1. GaScB2N4 in Cm: DFT (PBEsol) cell volume V 144.1 Å³, number of atoms in the cell 16
2. Ni2In in Pnma: r2SCAN meta-GGA unit cell volume 162.4 Å³, number of atoms in the cell 12, volume per atom 13.53 Å³
3. BaCuGe in P6_3/mmc, hexagonal: r2SCAN+rVV10 volume of the unit cell 153.3 Å³, number of formula units Z 2
4. Ca4Bi2O in I4/mmm, tetragonal: DFT (PBEsol) conventional cell volume 360.5 Å³, number of formula units Z 2
5. CaMg14Si in Amm2, orthorhombic: r2SCAN meta-GGA cell volume V 727.4 Å³, number of atoms in the cell 32
6. NaAlH3BP2O10 in C2/c, monoclinic: r2SCAN meta-GGA volume of the unit cell (Z = 4) 666.0 Å³
7. WC in P6_3/mmc, hexagonal: r2SCAN meta-GGA unit cell volume (4 atoms) 41.96 Å³, volume per atom 10.49 Å³
8. Zr3S5Se in Cm, monoclinic: HSE06+D3(BJ) conventional cell volume 392.6 Å³, number of atoms in the cell 18